HfTiZn [P4/nmm] by r²SCAN => unit-cell volume 106.7 Å³, number of atoms in the cell 6